Calculated properties

According to DFT-r2SCAN, pyrite-type MgSe2 has a unit cell volume of 271.2 Å³ and a number of atoms in the cell of 12.
At the r²SCAN+rVV10 level, Rh3RuZr4 (Amm2) shows a unit cell volume (16 atoms) of 283.9 Å³.